GaBaSi (#47) was studied in optPBE-vdW, where its volume of the conventional unit cell equals 163.9 Å³ and its number of formula units Z equals 2.
Within PBEsol, VPdN2 (I-42d) is found to have a volume of the conventional unit cell (Z = 4) of 186.1 Å³.
Zn2CdMgO4 (#160) was studied in PBEsol, where its volume of the conventional unit cell (hexagonal axes, 24 atoms) equals 308.6 Å³.
Within PBEsol, Al3Ga2As5 (#44) is found to have a volume of the conventional unit cell of 457.0 Å³ and a number of atoms in the cell of 20.
ZnGe4O9 (C2) was studied in PBEsol, where its volume of the conventional unit cell equals 322.9 Å³ and its number of formula units Z equals 2.
LaNiP (P63/mmc) was studied in r2SCAN, where its volume of the conventional unit cell (Z = 4) equals 230.2 Å³.
Within r2SCAN, SnSc2ZnO6 (#146) is found to have a volume of the conventional unit cell (hexagonal axes) of 350.3 Å³, a number of formula units Z of 3 and a volume per atom of 11.68 Å³.
Within r2SCAN, tetragonal CdCu2GeSe4 is found to have a volume of the conventional unit cell (Z = 2) of 369.4 Å³.
Within HISS+SOC, Ta6CSb (#148) is found to have a volume of the conventional unit cell (hexagonal axes, 24 atoms) of 403.4 Å³ and a volume per atom of 16.81 Å³.
Sr6CGeO2 (#44) was studied in BLYP+D3(BJ), where its volume of the conventional unit cell (20 atoms) equals 471.9 Å³ and its volume per atom equals 23.60 Å³.
MgB4 (#62) was studied in PBEsol, where its volume of the conventional unit cell equals 176.6 Å³, its number of atoms in the cell equals 20 and its volume per atom equals 8.832 Å³.
Cu2NI (#119) was studied in PET-OMAD-S (machine-learned potential), where its volume of the conventional unit cell (Z = 2) equals 154.6 Å³.
Within PBEsol, W3Au (Fm-3m) is found to have a volume of the conventional unit cell of 257.8 Å³, a number of formula units Z of 4 and a volume per atom of 16.11 Å³.
PtSi5C5Sn (#156) was studied in PET-OMat-S (machine-learned potential), where its volume of the conventional unit cell (12 atoms) equals 151.2 Å³.
Within r2SCAN+rVV10, Ti2Nb2CN3 (P4mm) is found to have a volume of the conventional unit cell of 81.96 Å³ and a number of formula units Z of 1.
Within rev-vdW-DF2, ZrMoSe4 (#187) is found to have a volume of the conventional unit cell (Z = 1) of 136.1 Å³.
Within r2SCAN, Mg2Pt6B (P4/mmm) is found to have a volume of the conventional unit cell of 133.2 Å³ and a number of formula units Z of 1.
Within PBEsol, ZnMgSe2 (#31) is found to have a volume of the conventional unit cell of 198.2 Å³ and a number of formula units Z of 2.
Within r2SCAN, beta′-RuNb is found to have a volume of the conventional unit cell (2 atoms) of 31.64 Å³.
Within r2SCAN+rVV10, HfLu2Se4 (#65) is found to have a volume of the conventional unit cell of 332.5 Å³ and a number of atoms in the cell of 14.
ZnAg2SiSTe3 (#8) was studied in r2SCAN, where its volume of the conventional unit cell (16 atoms) equals 437.4 Å³.
MoTa2Cd (#123) was studied in vdW-DF-C09, where its volume of the conventional unit cell (4 atoms) equals 70.26 Å³.
Within HSE06, Pb2OFI (Cmme) is found to have a volume of the conventional unit cell of 486.4 Å³ and a number of formula units Z of 4.
HgCoAsBr (#156) was studied in PBE, where its volume of the conventional unit cell equals 93.77 Å³ and its number of formula units Z equals 1.
Al5CuNiBa (#44) was studied in r2SCAN, where its volume of the conventional unit cell (Z = 2) equals 295.8 Å³ and its volume per atom equals 18.49 Å³.
InMgSc (#194) was studied in r2SCAN, where its volume of the conventional unit cell (6 atoms) equals 132.4 Å³.
Within rev-vdW-DF2, Ge2InSbTe5 (#160) is found to have a volume of the conventional unit cell (hexagonal axes) of 814.8 Å³ and a number of atoms in the cell of 27.
Within r2SCAN, Sr2MgWO6 (Fm-3m) is found to have a volume of the conventional unit cell of 494.4 Å³, a number of atoms in the cell of 40 and a volume per atom of 12.36 Å³.
RbCsHCl (#160) was studied in PBEsol, where its volume of the conventional unit cell (hexagonal axes) equals 400.5 Å³ and its number of atoms in the cell equals 12.
Within PBEsol, Ge3Si2C3 (#156) is found to have a volume of the conventional unit cell of 114.8 Å³ and a number of atoms in the cell of 8.
Within r2SCAN, GaAuTa4C2 (#187) is found to have a volume of the conventional unit cell of 115.8 Å³ and a number of formula units Z of 1.
SiGe4C3 (#121) was studied in SCAN+rVV10, where its volume of the conventional unit cell equals 223.9 Å³, its number of formula units Z equals 2 and its volume per atom equals 13.99 Å³.